r2SCAN meta-GGA predicts that Ag2O3 [Fdd2] has a cell volume V (Z = 8) of 500.3 Å³.